LiAuPtTi (I-4m2), on the lattice of TiPtAuCu by hybrid DFT (HSE06) (remark: doubtful: the average over energy may be far from the value at the Fermi level itself, and can even change the other way) → density of states within about 0.2 eV of the Fermi level 0.204 states/eV per atom